compound, space group, system, method, remark, result
Ba5Sb2O10, Cmc21, -, r2SCAN meta-GGA, signs depend on the cell's orientation, NLO coefficient d32 1.30 pm/V; NLO coefficient d31 -0.89 pm/V; NLO coefficient d33 0.04 pm/V
Na₂CdSiS₄, I-4, -, r2SCAN meta-GGA, -, electric field gradient Vzz at Cd 3.13 ×10²¹ V/m²; quadrupole asymmetry parameter for cadmium 0.00; electric field gradient Vzz at Si 1.01 ×10²¹ V/m²; quadrupole asymmetry parameter for silicon 0.00; electric field gradient Vzz at S 10.9 ×10²¹ V/m²; quadrupole asymmetry parameter for sulfur 0.56
C₁₄H₁₄AgN₅O₃, P2/c, -, r²SCAN+rVV10, -, heat of formation 0.0 eV per atom
BaCaPb₂Cl₈, Pmmm, -, HSE06 hybrid DFT, -, theoretical smallest direct gap 4.27 eV; theoretical SOC-corrected band gap 3.78 eV; theoretical smallest direct gap including spin–orbit coupling (SOC) 3.78 eV
Ca₃SnF₂, Cmcm, at a pressure of 1.5 GPa, r2SCAN meta-GGA, doubtful, average electron effective mass 0.69 m₀
Ba₈Au₂Sb, Cm, -, r2SCAN meta-GGA, -, theoretical band-gap energy 0.0 eV
TaO(PO₄), Pnma, p-type transport, r²SCAN + spin-orbit coupling, -, thermopower at 300 K for a doping level of 1e+18 cm⁻³ 706 μV K⁻¹; thermopower at 300 K for a doping level of 1e+19 cm⁻³ 508 μV K⁻¹; thermopower at 300 K for a doping level of 1e+20 cm⁻³ 310 μV K⁻¹; thermopower at 300 K for a doping level of 1e+21 cm⁻³ 112 μV K⁻¹
MnPt4Zn5, Pmma, -, r2SCAN meta-GGA, elastically unstable, second-order elastic constant C11 266 GPa; second-order elastic constant C12 114 GPa; second-order elastic constant C13 98.1 GPa; second-order elastic constant C22 255 GPa; second-order elastic constant C23 154 GPa; second-order elastic constant C33 218 GPa
BiInS₃, Pnma, "sulfur self-interstitial, under the most favorable growth conditions for the defect", r²SCAN+rVV10 with HSE06 band edges, further charges may be stable, "formation energy (charge +4, Fermi level at VBM) -1.81 eV; formation energy (charge +3, Fermi level at VBM) -0.86 eV; formation energy (charge +2, Fermi level at VBM) -0.75 eV; formation energy (charge +1, Fermi level at VBM) 0.52 eV; formation energy (charge 0, Fermi level at VBM) 1.11 eV; formation energy (charge -2, Fermi level at VBM) 6.07 eV"
Fm-3m Ag(110) on Fm-3m Rb2SnCl6(110), -, -, r²SCAN+rVV10, this method failed a lab check: work of separation, W_sep 0.707 J/m²
Mo₆Co₇ mu phase, -, "ε = +2.4% along [0001], all other strain components zero", DFT (PBEsol), -, net magnetization 0.1 μB per atom
P63mc GaN(11-20) on Pna21 MgGeN2(010), -, -, r²SCAN+rVV10 with HSE06 band edges, -, valence band discontinuity ΔEv (positive if higher in GaN) 0.643 eV; conduction band discontinuity ΔEc (positive if higher in GaN) -0.323 eV